Calculated properties

r2SCAN gives Cu₆Zn₃Ge (copper zinc germanide) (P2₁/m) an energy above the ground-state hull of 48 meV/atom, a cohesive energy of 3.20 eV per atom, a D(EF) of 0.25 per eV per atom, a bare Sommerfeld coefficient of 5.8 mJ/(mol K²) and a theoretical density of 8.66 g/cm^3.
r2SCAN+rVV10 gives AuInCrTe₃ (gold indium chromium telluride) (Cmcm) an energy above the ground-state hull of 79 meV/atom, a cohesive energy of 3.24 eV per atom, a D(EF) of 0.37 per eV per atom, a bare Sommerfeld coefficient of 5.22 mJ/(mol K²), a theoretical density of 7.92 g/cm^3 and a SOC-corrected formation energy of -0.281 eV per atom.
r2SCAN predicts that the Sr-Ag-In compound SrAg₃In₂ (P6₃/mmc) has an energy above the ground-state hull of 64 meV/atom, a cohesive energy of 2.78 eV per atom, a D(EF) of 0.39 per eV per atom, a bare Sommerfeld coefficient of 5.52 mJ/(mol K²) and a theoretical density of 7.38 g/cm^3.
r2SCAN gives the Sc-Zr-Pt compound Sc₂ZrPt (Cmcm) an energy above the ground-state hull of 110 meV/atom, a cohesive energy of 5.53 eV per atom, a D(EF) of 1.15 per eV per atom, a bare Sommerfeld coefficient of 10.80 mJ/(mol K²), a theoretical density of 7.26 g/cm^3 and a SOC-corrected formation energy of -0.674 eV per atom.
r2SCAN predicts that the V-Cr compound VCr₅ (Cmmm) has an energy above the ground-state hull of 14 meV/atom, a cohesive energy of 3.67 eV per atom, a D(EF) of 0.46 per eV per atom, a bare Sommerfeld coefficient of 6.48 mJ/(mol K²) and a theoretical density of 6.65 g/cm^3.
r2SCAN predicts that the Sr-Ca-Au compound Sr₂CaAu (Cmcm) has an energy above the ground-state hull of 25 meV/atom, a cohesive energy of 2.72 eV per atom, a D(EF) of 1.05 per eV per atom, a bare Sommerfeld coefficient of 9.88 mJ/(mol K²), a theoretical density of 4.44 g/cm^3 and a SOC-corrected formation energy of -0.453 eV per atom.
r2SCAN+rVV10 predicts that Sr₂BiTe (strontium bismuth telluride) (Cmcm) has an energy above the ground-state hull of 102 meV/atom, a cohesive energy of 3.66 eV per atom, a D(EF) of 0.47 per eV per atom, a bare Sommerfeld coefficient of 4.40 mJ/(mol K²), a theoretical density of 5.78 g/cm^3 and a SOC-corrected formation energy of -1.447 eV per atom.
r2SCAN predicts that the Ca-Cu-Ga compound Ca₃Cu₂Ga₉ (Immm) has an energy above the ground-state hull of 19 meV/atom, a cohesive energy of 3.26 eV per atom, a D(EF) of 0.20 per eV per atom, a bare Sommerfeld coefficient of 6.4 mJ/(mol K²) and a theoretical density of 5.72 g/cm^3.
r2SCAN+rVV10 predicts that the Rh-Bi compound RhBi₂ (Pnnm) has an energy above the ground-state hull of 12 meV/atom, a cohesive energy of 3.86 eV per atom, a D(EF) of 0.30 per eV per atom, a bare Sommerfeld coefficient of 2.13 mJ/(mol K²), a theoretical density of 11.78 g/cm^3 and a SOC-corrected formation energy of -0.168 eV per atom. In experiments on RhBi2 (β), the density is 11.4 g/cm³ (X-ray).
r2SCAN predicts that the Mg-Cu-Zn compound MgCuZn₄ (Pmma) has an energy above the ground-state hull of 68 meV/atom, a cohesive energy of 1.99 eV per atom, a D(EF) of 0.25 per eV per atom, a bare Sommerfeld coefficient of 3.60 mJ/(mol K²) and a theoretical density of 6.61 g/cm^3.
r2SCAN predicts that the Ca-Ag-Sn compound CaAg₄Sn₁₂ (Im3̄) has an energy above the ground-state hull of 153 meV/atom, a cohesive energy of 3.05 eV per atom, a D(EF) of 0.42 per eV per atom, a bare Sommerfeld coefficient of 16.8 mJ/(mol K²), a theoretical density of 6.96 g/cm^3 and a SOC-corrected formation energy of 0.053 eV per atom.
r2SCAN predicts that the Pt-Ga-Al compound PtGa₂Al (Cmcm) has an energy above the ground-state hull of 90 meV/atom, a cohesive energy of 4.26 eV per atom, a D(EF) of 0.26 per eV per atom, a bare Sommerfeld coefficient of 2.44 mJ/(mol K²), a theoretical density of 9.16 g/cm^3 and a SOC-corrected formation energy of -0.514 eV per atom.